Calculated properties

crystal	space group	system	theory	result	measured
Sr3Ag7Ge4	C2/m	-	r²SCAN	energy above hull 88 meV/atom; cohesive energy 3.21 eV/atom; states at Fermi level 0.35 per eV per atom; unenhanced Sommerfeld coefficient 11.6 mJ/(mol K²); density 7.14 g/cm³	-
MgFe6Ge4	R-3m	-	PBEsol+DMFT	electronic heat capacity coefficient γ 262.9 mJ/(mol K²)	-
Hf2SnC	R-3m	-	r²SCAN	energy above hull 65 meV/atom; cohesive energy 6.67 eV/atom; states at Fermi level 0.44 per eV per atom; unenhanced Sommerfeld coefficient 4.12 mJ/(mol K²); density 11.55 g/cm³; formation energy with spin-orbit coupling -0.769 eV/atom	Hf2SnC (P63/mmc): density = 11.8 g/cm³ (theoretical density from lattice parameters)
ordered Ge0.1Si0.9	Imm2	-	GGA-PBEsol	lowest optical phonon at the zone centre (negative if imaginary) 96.79 cm⁻¹; mean linear thermal expansion coefficient at 300 K 2.152 10⁻⁶/K; mean Grüneisen parameter at 300 K 0.355; heat capacity at constant pressure at 300 K 20.29 J/(mol K); entropy at 298.15 K 21.15 J/(mol K)	-
Ca2CuAl2	Immm	-	r²SCAN	energy above hull 47 meV/atom; cohesive energy 3.30 eV/atom; states at Fermi level 0.44 per eV per atom; unenhanced Sommerfeld coefficient 5.20 mJ/(mol K²); density 2.86 g/cm³	-
Mg4Pt2InGe	P-6m2	-	r²SCAN	energy above hull 31 meV/atom; cohesive energy 3.66 eV/atom; states at Fermi level 0.16 per eV per atom; unenhanced Sommerfeld coefficient 3.04 mJ/(mol K²); density 7.50 g/cm³; formation energy with spin-orbit coupling -0.588 eV/atom	-
GeS2	P42/nmc	-	r2SCAN+D4, harmonic, at constant volume	harmonic heat capacity at 298 K by r2SCAN 65.4 J/(mol K)	GeS2 (phase not stated): heat capacity = 15.702 cal/(mol K) (298 K)
KPO3NH3	P21/c	-	r²SCAN	vibrational entropy (50 K) 11.7 J/(mol K); vibrational entropy (100 K) 39.6 J/(mol K); vibrational entropy (200 K) 90.9 J/(mol K); vibrational entropy (298 K) 131.4 J/(mol K); vibrational entropy (600 K) 227.7 J/(mol K); vibrational entropy (1000 K) 315.9 J/(mol K)	-
Sn5Se5S	C2/m	-	r2SCAN+rVV10	energy above hull 74 meV/atom; cohesive energy 3.49 eV/atom; states at Fermi level 0.38 per eV per atom; unenhanced Sommerfeld coefficient 9.8 mJ/(mol K²); density 5.82 g/cm³; formation energy with spin-orbit coupling -0.397 eV/atom	-
V4NO	I41md	on the lattice of Ti4NO	PBEsol+DMFT	electronic heat capacity coefficient γ 18.996 mJ/(mol K²)	-
SrFe2PAs	I4mm	-	PBEsol+DMFT	electronic heat capacity coefficient γ 9.150 mJ/(mol K²)	-
Sr5AgIn4	P4/mmm	-	r²SCAN	energy above hull 37 meV/atom; cohesive energy 2.62 eV/atom; states at Fermi level 0.54 per eV per atom; unenhanced Sommerfeld coefficient 12.8 mJ/(mol K²); density 5.10 g/cm³	-
Y2Ni4GaSn3	P-4m2	-	r²SCAN	energy above hull 24 meV/atom; cohesive energy 4.48 eV/atom; states at Fermi level 0.59 per eV per atom; unenhanced Sommerfeld coefficient 13.9 mJ/(mol K²); density 7.61 g/cm³; formation energy with spin-orbit coupling -0.530 eV/atom	-
Ag2HgI4	P-42m	-	PET-OMAD-S (machine-learned potential)	lowest optical phonon at the zone centre (negative if imaginary) 23.29 cm⁻¹; mean linear thermal expansion coefficient at 300 K 11.43 10⁻⁶/K; mean Grüneisen parameter at 300 K 0.393; heat capacity at constant pressure at 300 K 172.90 J/(mol K); entropy at 298.15 K 398.65 J/(mol K)	Ag2HgI4 (I-4): heat capacity = 47.4 cal/(mol K) (298 K)
Ba5GeBr5	C2/m	-	r2SCAN+rVV10	energy above hull 30 meV/atom; cohesive energy 3.96 eV/atom; states at Fermi level 0.31 per eV per atom; unenhanced Sommerfeld coefficient 7.9 mJ/(mol K²); density 4.41 g/cm³	-
ScAgS2	P-421m	-	GGA-PBEsol	entropy at 298.15 K 128.96 J/(mol K)	-
Ca3Ga2Si3O12	Ia-3d	-	r²SCAN	vibrational entropy (50 K) 8 J/(mol K); vibrational entropy (100 K) 48 J/(mol K); vibrational entropy (200 K) 172 J/(mol K); vibrational entropy (298 K) 290 J/(mol K); vibrational entropy (600 K) 570 J/(mol K); vibrational entropy (1000 K) 806 J/(mol K)	-
GdSeS	P21/c	-	r²SCAN	energy above hull 20 meV/atom; cohesive energy 5.07 eV/atom; states at Fermi level 0.05 per eV per atom; unenhanced Sommerfeld coefficient 0.33 mJ/(mol K²); density 6.71 g/cm³	-
Mg2Pd3Ga2	C2/m	-	r²SCAN	energy above hull 21 meV/atom; cohesive energy 3.70 eV/atom; states at Fermi level 0.27 per eV per atom; unenhanced Sommerfeld coefficient 4.41 mJ/(mol K²); density 7.34 g/cm³	-
NaMn7O12	Im-3	-	r2SCAN+U	energy above hull 9 meV/atom; states at Fermi level 0.19 per eV per atom; unenhanced Sommerfeld coefficient 8.8 mJ/(mol K²); density 5.07 g/cm³	-
ScCoNiSn	F-43m	-	r²SCAN	energy above hull 22 meV/atom; cohesive energy 4.63 eV/atom; states at Fermi level 0.23 per eV per atom; unenhanced Sommerfeld coefficient 2.16 mJ/(mol K²); density 7.69 g/cm³; formation energy with spin-orbit coupling -0.465 eV/atom	-
Ba8Pt3Cu	R-3m	-	r2SCAN+rVV10	energy above hull 40 meV/atom; cohesive energy 3.84 eV/atom; states at Fermi level 0.69 per eV per atom; unenhanced Sommerfeld coefficient 19.6 mJ/(mol K²); density 5.37 g/cm³; formation energy with spin-orbit coupling -0.448 eV/atom	-
Cu7In3 with Zn on 2 of 12 In sites	-	-	r²SCAN	volume change on forming from the elements -8.32 %; heat of formation -0.0406 eV/atom; energy above competing phases 0.0018 eV/atom	-
Sr2Mg5In5	Pmmm	-	r²SCAN	energy above hull 86 meV/atom; cohesive energy 2.28 eV/atom; states at Fermi level 0.38 per eV per atom; unenhanced Sommerfeld coefficient 10.7 mJ/(mol K²); density 4.41 g/cm³	-